## CoNiAl2 (Fm-3m)
DFT-PBE results
density: 5.97 g/cm³
energy above competing phases: 29 meV/atom
cohesive energy: 4.75 eV/atom
states at Fermi level: 0.61 per eV per atom

## ThCo2Ga2 (I4/mmm)
DFT-r2SCAN results
density: 9.46 g/cm³
energy above competing phases: 60 meV/atom
cohesive energy: 4.60 eV/atom
states at Fermi level: 0.62 per eV per atom

## Nb9Se (C2/m)
DFT-r2SCAN results
density: 8.45 g/cm³
energy above competing phases: 61 meV/atom
cohesive energy: 6.17 eV/atom
states at Fermi level: 1.01 per eV per atom

## LiLuC (Pnma)
r²SCAN+D4 results
density: 7.45 g/cm³
energy above competing phases: 80 meV/atom